Task: estimate the r²SCAN+rVV10 result for triclinic NaYbP2S6 (P-1).
Answer: unit-cell volume 437.8 Å³ and number of atoms in the cell 20

Task: estimate the AM05 result for monoclinic Li2LaAlTe4 (P2/m).
Answer: unit-cell volume (8 atoms) 220.3 Å³